When Rb6AlAs3 in P21/m is calculated with r2SCAN+rVV10 shifted to the HSE06 gap, the computed absorption onset energy minus bandgap is 0.48 eV, the threshold energy for direct absorption of 10 per micrometer is 2.07 eV, the direct-transition absorption coefficient α(589 nm) is 12 per μm and the ideal solar cell efficiency η (thickness L = 0.5 μm, direct absorption) is 19.9 %. When ScWN₃ in #11 is calculated with r2SCAN shifted to the HSE06 gap, the computed absorption onset energy minus bandgap is 0.12 eV, the threshold energy for direct absorption of 10 per micrometer is 2.80 eV, the direct-transition absorption coefficient α(589 nm) is 0.23 per μm and the ideal solar cell efficiency η (thickness L = 0.5 μm, direct absorption) is 16.7 %. We ran r2SCAN shifted to the HSE06 gap on Ba₂Cu₂AlF₁₂ in #2 and found that its computed absorption onset energy minus bandgap is 0.08 eV, its threshold energy for direct absorption of 10 per micrometer is 0.91 eV and its direct-transition absorption coefficient α(589 nm) is 0.10 per μm. We ran r2SCAN shifted to the HSE06 gap on Tb₃NS₃ in #62 (remark: 4f levels left out) and found that its computed absorption onset energy minus bandgap is 0.53 eV, its threshold energy for direct absorption of 10 per micrometer is 3.45 eV, its direct-transition absorption coefficient α(589 nm) is 0.00 per μm and its ideal solar cell efficiency η (thickness L = 0.5 μm, direct absorption) is 7.3 %. We ran r2SCAN+rVV10 shifted to the HSE06 gap on KAg₂ReBr₈ in #2 and found that its computed absorption onset energy minus bandgap is 0.02 eV, its threshold energy for direct absorption of 10 per micrometer is 0.61 eV and its ideal solar cell efficiency η (thickness L = 0.5 μm, direct absorption) is 16.0 %. We ran r2SCAN+rVV10 shifted to the HSE06 gap on Rb2ZrSeS2 in Cmcm and found that its computed absorption onset energy minus bandgap is 0.10 eV, its threshold energy for direct absorption of 10 per micrometer is 2.92 eV, its direct-transition absorption coefficient α(589 nm) is 0.00 per μm and its ideal solar cell efficiency η (thickness L = 0.5 μm, direct absorption) is 12.7 %. We ran r2SCAN+rVV10 shifted to the HSE06 gap on Na₃Pr₂TbTe₆ in #12 (remark: 4f levels left out) and found that its computed absorption onset energy minus bandgap is 0.96 eV, its threshold energy for direct absorption of 10 per micrometer is 2.77 eV, its direct-transition absorption coefficient α(589 nm) is 0.00 per μm and its ideal solar cell efficiency η (thickness L = 0.5 μm, direct absorption) is 5.9 %. We ran r2SCAN shifted to the HSE06 gap on K₂AgCr₂O₈·2H₂O in #2 and found that its computed absorption onset energy minus bandgap is 0.03 eV, its threshold energy for direct absorption of 10 per micrometer is 2.32 eV, its direct-transition absorption coefficient α(589 nm) is 0.00 per μm and its ideal solar cell efficiency η (thickness L = 0.5 μm, direct absorption) is 7.6 %. We ran r2SCAN+rVV10 shifted to the HSE06 gap on AsTeSe2 in P1 and found that its computed absorption onset energy minus bandgap is 0.29 eV, its threshold energy for direct absorption of 10 per micrometer is 2.25 eV, its direct-transition absorption coefficient α(589 nm) is 7.5 per μm and its ideal solar cell efficiency η (thickness L = 0.5 μm, direct absorption) is 22.4 %. We ran r2SCAN+U shifted to the HSE06 gap on VWF6 in R-3 and found that its computed absorption onset energy minus bandgap is 0.17 eV, its threshold energy for direct absorption of 10 per micrometer is 1.40 eV, its direct-transition absorption coefficient α(589 nm) is 0.25 per μm and its ideal solar cell efficiency η (thickness L = 0.5 μm, direct absorption) is 18.6 %. We ran r2SCAN shifted to the HSE06 gap on NaRu(CO₃)₂ in #148 and found that its computed absorption onset energy minus bandgap is 0.09 eV, its threshold energy for direct absorption of 10 per micrometer is 2.67 eV, its direct-transition absorption coefficient α(589 nm) is 0.00 per μm and its ideal solar cell efficiency η (thickness L = 0.5 μm, direct absorption) is 8.9 %. When RbNaIrCl6 in P312 is calculated with r2SCAN+rVV10 shifted to the HSE06 gap, the computed absorption onset energy minus bandgap is 0.08 eV, the threshold energy for direct absorption of 10 per micrometer is 1.56 eV, the direct-transition absorption coefficient α(589 nm) is 0.00 per μm and the ideal solar cell efficiency η (thickness L = 0.5 μm, direct absorption) is 21.9 %. When Sr₂NiH₆ in #64 is calculated with r2SCAN shifted to the HSE06 gap, the computed absorption onset energy minus bandgap is 0.05 eV, the threshold energy for direct absorption of 10 per micrometer is 2.36 eV, the direct-transition absorption coefficient α(589 nm) is 0.00 per μm and the ideal solar cell efficiency η (thickness L = 0.5 μm, direct absorption) is 15.3 %. We ran r2SCAN+U shifted to the HSE06 gap on NaNi₂RuO₆ in #146 and found that its computed absorption onset energy minus bandgap is 0.21 eV, its threshold energy for direct absorption of 10 per micrometer is 2.19 eV, its direct-transition absorption coefficient α(589 nm) is 0.00 per μm and its ideal solar cell efficiency η (thickness L = 0.5 μm, direct absorption) is 17.3 %. We ran r2SCAN shifted to the HSE06 gap on YCuSe₂ in #1 and found that its computed absorption onset energy minus bandgap is 0.66 eV, its threshold energy for direct absorption of 10 per micrometer is 2.70 eV, its direct-transition absorption coefficient α(589 nm) is 0.48 per μm and its ideal solar cell efficiency η (thickness L = 0.5 μm, direct absorption) is 13.2 %. When Pb₅SeS₄ in #139 is calculated with r2SCAN+rVV10 shifted to the HSE06 gap, the computed absorption onset energy minus bandgap is 0.21 eV, the threshold energy for direct absorption of 10 per micrometer is 1.92 eV, the direct-transition absorption coefficient α(589 nm) is 14 per μm and the ideal solar cell efficiency η (thickness L = 0.5 μm, direct absorption) is 21.2 %.